First-principles data

FeNi2Pd6 (P-3, no. 147) was studied in r²SCAN, where its saturation magnetization equals 0.65 T and its DOS spin polarization at E_F equals -63 %.
Cr3SBr7 (P3m1) was studied in r²SCAN+U+rVV10, where its saturation magnetization equals 0.38 T.
Tl2AgPu3O12 (R-3m) was studied in r²SCAN+U, where its saturation magnetization equals 0.040 T.
Mn3Ni12Ge (P4/mmm, no. 123) was studied in r²SCAN, where its saturation magnetization equals 1.14 T and its DOS spin polarization at E_F equals -26 %.